DFT results

Crystal	Symmetry	Case	Theory	Remark	Result
rhombohedral SnSi<sub>4</sub>C<sub>5</sub>	R3m, No. 160	+2.25% [1-100]/[0001] shear strain	GFN1-xTB (tight binding)	-	harmonic mean of the directional hole effective masses 1.156 m_0; strain energy per atom 1.712 meV per atom; σ<sub>shear</sub> 2.096 GPa
rhombohedral B<sub>2</sub>AsSb	R3m, No. 160	-1.5% uniaxial strain parallel to [0001]	PBE+D3	-	harmonic mean of the directional hole effective masses 0.224 m_0
A-type Y2O3	P-3m1	-	PBEsol	doubtful	harmonic mean of the directional hole effective masses 0.860 m_0
monoclinic CdZnBr<sub>4</sub>	C2/m, No. 12	-	PBE+D3(BJ)	doubtful	harmonic mean of the directional hole effective masses 1.302 m_0